Computed values

V5Al (Cmmm), at 15 GPa by r²SCAN → mean density of states in a window of roughly ±0.2 eV centred on E$_F$ 0.871 states/eV per atom
BaMoCoP2 (I-4m2) by r²SCAN → max. atomic-sphere spin moment m$_s$ 1.21 μ_B
Mo$_3$Te$_4$ (#148), (10$\bar{1}$1)-oriented surface, terminated by Te over Te and Mo by r²SCAN → mean in-plane tensile surface stress 0.4 N/m
BiLaRb$_2$Te$_4$ (#10) by r²SCAN → crystallographic density D$_x$ 5.290 g/cm^3, ⟨d$_{NN}$⟩ 3.322 Å, unit-cell parameter a 8.111 Å, unit cell dimension b 4.679 Å, unit-cell parameter c 8.934 Å, conventional unit cell angle β 107.6 degrees
Ca4AgPd3Zn2 (C2) by r²SCAN+SOC → mean density of states in a window of roughly ±0.4 eV centred on E$_F$ 0.431 states/eV per atom
Al$_2$AuLaNi (#129) by r²SCAN → Im ε$_{inter}$ at ħω = 3 eV 9.0, Im ε$_{inter}$ at ħω = 5 eV 6.3
AlGaS$_2$Se (#8), (010)-oriented surface, 9.3-Å-thick slab by HSE06 (remark: doubtful: the cells may differ in a second way, such as a distortion that only some of them made, so their differences needn't come from the stated change) → calculated band gap E$_g$ 3.3 eV
η2-AlCu, Hg substitutional on Al (next to 3 Al and 8 Cu), 5% Hg-doped by PBEsol → mean density of states in a window of roughly ±0.4 eV centred on E$_F$ 0.221 states/eV per atom
ordered Hf$_{0.5}$Zr$_{0.5}$O$_2$ (#7), Mg substitutional on Hf next to a W substitutional on Hf, compositionally ordered alloy by HSE06 (remark: the host may rearrange around Mg_Hf–W_Hf(+3); the host may rearrange around Mg_Hf(+1); a lower state of Mg_Hf(+1) may be missing) → binding energy for Fermi level at the host's own trapped hole's level (energy released on pairing) 0.15 eV
amorphous Ta85Al15 oxide by r²SCAN+rVV10 (remark: a learned potential made the glass) → dens. 7.030 g/cm^3, Young's modulus E 87.766 GPa, mean coordination of the cations 5.378, mean nearest-neighbour bond distance 1.933 Å, per-atom formation energy -3.039 eV per atom
rhodium trifluoride (#36) by r²SCAN → splitting of the top two valence bands 0.00 eV
Al$_2$C$_3$N$_6$ (#167), N antisite on the Al site by DD-RSH-CAM → (+1/0) CTL above the VBM 1.10 eV, (+1/0) CTL below the CBM 4.45 eV
rhenium (10$\bar{1}$0)/cubic gallium nitride (100) by r²SCAN+rVV10 → smallest cross-interface atomic separation 2.01 Å, dipole potential step across the interface -2.22 eV
C$_{16}$H$_{10}$CdN$_4$O$_4$S$_2$ (#2) by r²SCAN+rVV10 → avg. Bader vol. (Cd) 15.2 Å³, avg. Bader vol. (C) 9.2 Å³, avg. Bader vol. (O) 15.3 Å³, avg. Bader vol. (N) 15.3 Å³, avg. Bader vol. (H) 4.9 Å³, avg. Bader vol. (S) 26.2 Å³
CsCl-type PdSc, (111)-oriented surface by r²SCAN → workfunction 3.4 eV
AsBa$_2$NNi (#123) by r²SCAN → avg. Bader vol. (Ba) 25.7 Å³, avg. Bader vol. (Ni) 18.4 Å³, avg. Bader vol. (As) 35.8 Å³, avg. Bader vol. (N) 14.7 Å³
Al$_2$EuO$_8$Si$_2$ (#165) by r²SCAN → μ_0M_s 0.46 T
CsF$_4$V (#13) by r²SCAN+U → conduction-band density-of-states effective mass 31 m_0, effective density of states at the conduction band edge at 300 K 4.3e+21 per cm³, spacing of the two lowest conduction bands in the spin channel of the CBM 0.00 eV, DOS effective mass m*$_{DOS}$ (holes) 39 m_0, effective DOS N$_v$ (T = 300 K) 6.2e+21 per cm³, spacing between the uppermost valence band and the next one of like spin 0.00 eV
As$_2$CaCu$_2$ (#164) by r²SCAN → mean density of states in a window of roughly ±0.4 eV centred on E$_F$ 0.630 states/eV per atom
K2Pb3F8 (C2/m) by HSE06 → calculated minimum vertical gap between the valence and conduction bands 4.58 eV, calculated band gap including spin-orbit coupling 4.23 eV, calculated smallest same-k valence-to-conduction gap with SOC 4.33 eV
manganous phosphate (#14) by r²SCAN+U (remark: without LO-TO splitting) → highest-frequency Γ mode without LO–TO splitting 1121 cm-1
BaC$_2$Ni (#38), p-type carriers by r²SCAN + SOC (remark: The undoped crystal's own electrons and holes change the coefficient by 10 μV/K or more up to 10¹⁸ per cm³ at 300 K, up to 10²⁰ at 600 K and up to 10²⁰ at 900 K, and the second set's often at heavier doping and lower temperature too. Those values, of which some even have their sign reversed, hang on the gap, and on giving electrons and holes the same relaxation time. r2SCAN usually makes a gap too narrow. HSE06 gives these bands a gap of 0.77 eV) → maximum power factor per unit relaxation time (PF/τ) for Seebeck magnitudes ≥ 100 μV/K at 300 K 8.9 ×10¹⁰ W/(m K² s)
MgSeTeZn (#160) by HSE06+D3 → formation energy -0.9 eV per atom
barium calcium tungstate (101) covered by lanthanum hexaboride (111) by r²SCAN+rVV10 with HSE06 band edges (remark: this method failed a lab check: a barrier's change between two metals on one substrate) → n-type SBH 0.548 eV, p-type SBH 3.70 eV
SrAgP (10$\bar{1}$2) covered by lanthanum monotelluride (100) by r²SCAN+rVV10 with HSE06 band edges (remark: this method failed a lab check: a barrier's change between two metals on one substrate) → n-type SBH 0.61 eV, p-type SBH 0.34 eV
Ru$_3$Ta (#187) by the RPA on the bulk modulus (on r²SCAN's orbitals) → RPA bulk modulus 276 GPa
iron oxyfluoride (#14) by r²SCAN+U → principal component of the electric field gradient at the iron site -2.90 ×10²¹ V/m², Fe quadrupolar asymmetry parameter η$_Q$ 0.49, principal component of the electric field gradient at the oxygen site -5.65 ×10²¹ V/m², O quadrupolar asymmetry parameter η$_Q$ 0.57, absolute value of eQV_zz/h at the oxygen nucleus 3.50 MHz, highest pure quadrupole resonance frequency of oxygen 0.994 MHz
ordered Zr$_{0.5}$Ti$_{0.5}$Se$_2$ (#10) by HSE06 + SOC → 300 K thermoelectric power (TEP) without doping 205 μV K⁻¹, 600 K thermoelectric power (TEP) without doping 103 μV K⁻¹, 900 K thermoelectric power (TEP) without doping 68 μV K⁻¹
Mn4CoAl5 (P4/mmm), +1% biaxial strain in the (001) plane, other dimensions held by PBEsol → calculated band gap E$_g$ 0.0 eV
SrIn6Ga2 (P4/mmm), Zn substituting for Ga, 1 in 8 by PBEsol → mean density of states in a window of roughly ±0.4 eV centred on E$_F$ 0.433 states/eV per atom
SrTcO3 (Pnma), at 300 K by r²SCAN → lattice contribution to the thermal conductivity 5.0 W m⁻¹ K⁻¹, lattice thermal conductivity κ$_l$ in the absence of isotopic disorder 5.0 W m⁻¹ K⁻¹, lattice thermal conductivity at a grain size of 100 nm 3.9 W m⁻¹ K⁻¹, lattice component of thermal diffusivity 1.8 mm²/s, heat capacity at constant volume (C$_v$) 2.68 MJ/(m³ K), anharmonic linewidth/frequency (heat-capacity-weighted, %) 2.3
zirconium molybdate (#12), H interstitial defect by r²SCAN+rVV10 with HSE06 band edges (remark: further charges may be stable) → number of unpaired electrons (q = +1) 0.00, number of unpaired electrons (q = 0) 1